Calculated properties

formula; symmetry; method; result
BiSiS3; R-3, #148; rev-vdW-DF2; "unit cell volume (hexagonal axes, 30 atoms) 728.7 Å³; volume per atom 24.29 Å³"
MnAl; Pm-3m; PBEsol; "unit-cell volume (2 atoms) 24.73 Å³; volume per atom 12.37 Å³"
In2Ga2SbAs3; P4mm, #99; PBEsol; "cell volume V 175.8 Å³; number of formula units Z 1"
Re2AlSi; P4/mmm, #123; r²SCAN; "unit cell volume 54.36 Å³; number of atoms in the cell 4"
PdAgGa2; P4/mmm; r²SCAN; cell volume (Z = 1) 62.76 Å³
SrCu3Hf4O12; Im-3; r2SCAN+U; "cell volume 467.6 Å³; number of atoms in the cell 40; volume per atom 11.69 Å³"
Mg2STe; P3m1, #156; PET-OMat-S (machine-learned potential); "unit-cell volume 113.3 Å³; number of formula units Z 1; volume per atom 28.34 Å³"
Sc2PbP; R-3m, #166; r²SCAN; "volume of the unit cell (hexagonal axes) 267.1 Å³; number of formula units Z 3"